Calculated properties

Ca2Au2SbAs (P3m1)
functional: r²SCAN
elastic constant C11: 143 GPa
elastic constant C12: 80.9 GPa
elastic constant C13: 23.2 GPa
elastic constant C33: 61.2 GPa
elastic constant C44: 24.2 GPa
elastic constant C14: 1.5 GPa

monoclinic BiLa6As2S3 (No. 12)
functional: r²SCAN+rVV10
elastic constant C11: 164 GPa
elastic constant C12: 26.2 GPa
elastic constant C13: 28.6 GPa
elastic constant C22: 128 GPa
elastic constant C23: 69.5 GPa
elastic constant C33: 122 GPa

pyrochlore Y2Ge2O7
functional: r²SCAN
elastic constant C11: 391 GPa
elastic constant C12: 128 GPa
elastic constant C44: 119 GPa

monoclinic FeNiBaF7 (No. 9)
functional: r²SCAN+U and HSE06
elastic constant C46: 2.6 GPa

orthorhombic FeCo2O4 (No. 74)
functional: r²SCAN+U
elastic constant C44: 93.2 GPa
elastic constant C55: 97.9 GPa
elastic constant C66: 47.8 GPa

Zr2Ti3Ni2 (C2/m)
functional: r²SCAN
elastic constant C44: 50.5 GPa
elastic constant C55: 32.3 GPa
elastic constant C66: 70.4 GPa
elastic constant C15: 3.8 GPa
elastic constant C25: -0.8 GPa
elastic constant C35: 23.8 GPa

monoclinic Mg2Ag2SeO6 (No. 12)
functional: r²SCAN
elastic constant C11: 208 GPa
elastic constant C12: 57.6 GPa
elastic constant C13: 27.2 GPa
elastic constant C22: 198 GPa
elastic constant C23: 28.6 GPa
elastic constant C33: 249 GPa

orthorhombic Ga2PdMgCa (No. 44)
functional: r²SCAN
elastic constant C44: 29.3 GPa
elastic constant C55: 24.7 GPa
elastic constant C66: 28.1 GPa

monoclinic KLi2O3H3 (No. 11)
functional: r²SCAN+rVV10
elastic constant C11: 74.8 GPa
elastic constant C12: 22.9 GPa
elastic constant C13: 23.3 GPa
elastic constant C22: 84.9 GPa
elastic constant C23: 18.8 GPa
elastic constant C33: 69.4 GPa

orthorhombic ZnPtMg3 (No. 59)
functional: r²SCAN
elastic constant C44: 15.6 GPa
elastic constant C55: 41.5 GPa
elastic constant C66: 28.5 GPa

orthorhombic BaSeO3 (No. 62)
functional: r²SCAN
elastic constant C44: 35.0 GPa
elastic constant C55: 23.1 GPa
elastic constant C66: 18.3 GPa

orthorhombic KVH2P2O6 (No. 36)
functional: r²SCAN+U
elastic constant C11: 186 GPa
elastic constant C12: 59.7 GPa
elastic constant C13: 23.9 GPa
elastic constant C22: 171 GPa
elastic constant C23: 24.3 GPa
elastic constant C33: 46.3 GPa

monoclinic LiAlN4H8 (No. 14)
functional: r²SCAN+rVV10
elastic constant C44: 14.0 GPa
elastic constant C55: 13.5 GPa
elastic constant C66: 11.7 GPa
elastic constant C15: 1.0 GPa
elastic constant C25: 1.3 GPa
elastic constant C35: -0.8 GPa

monoclinic BiF5 (No. 15)
functional: r²SCAN+rVV10
elastic constant C46: -0.5 GPa

C12H8Br2O (Ccc2)
functional: r²SCAN+rVV10
elastic constant C11: 13.1 GPa
elastic constant C12: 5.6 GPa
elastic constant C13: 8.8 GPa
elastic constant C22: 23.8 GPa
elastic constant C23: 6.4 GPa
elastic constant C33: 15.9 GPa

double perovskite WCoCa2O6
functional: r²SCAN+U
elastic constant C46: 0.6 GPa

Chevrel-type Mo6CdS8
functional: r²SCAN
elastic constant C15: 9.6 GPa

tetragonal GaZn2Pt4Ti (No. 123)
functional: r²SCAN
elastic constant C11: 308 GPa
elastic constant C12: 130 GPa
elastic constant C13: 138 GPa
elastic constant C33: 378 GPa
elastic constant C44: 74.3 GPa
elastic constant C66: 5.7 GPa

monoclinic C8H10K2O10 (No. 14)
functional: r²SCAN+rVV10
elastic constant C11: 28.0 GPa
elastic constant C12: 16.7 GPa
elastic constant C13: 14.6 GPa
elastic constant C22: 67.2 GPa
elastic constant C23: 36.2 GPa
elastic constant C33: 70.9 GPa

SrIn8 (I4/mmm)
functional: r²SCAN
elastic constant C11: 57.8 GPa
elastic constant C12: 23.9 GPa
elastic constant C13: 35.9 GPa
elastic constant C33: 39.4 GPa
elastic constant C44: 12.0 GPa
elastic constant C66: 1.4 GPa

triclinic VBi3O7 (No. 2)
functional: r²SCAN
elastic constant C45: -0.7 GPa
elastic constant C46: 5.1 GPa
elastic constant C56: 4.4 GPa

9R-BaMnO3 (R-3m)
functional: r²SCAN+U
elastic constant C11: 220 GPa
elastic constant C12: 73.1 GPa
elastic constant C13: 50.0 GPa
elastic constant C33: 274 GPa
elastic constant C44: 49.4 GPa
elastic constant C14: 2.3 GPa

tetragonal GaCuPt2Sr (No. 119)
functional: r²SCAN
elastic constant C11: 138 GPa
elastic constant C12: 72.2 GPa
elastic constant C13: 102 GPa
elastic constant C33: 159 GPa
elastic constant C44: 31.1 GPa
elastic constant C66: 21.6 GPa

Pd4AgSn (C2/m)
functional: r²SCAN
elastic constant C44: 66.3 GPa
elastic constant C55: 38.4 GPa
elastic constant C66: 60.0 GPa
elastic constant C15: 14.9 GPa
elastic constant C25: 4.3 GPa
elastic constant C35: -10.1 GPa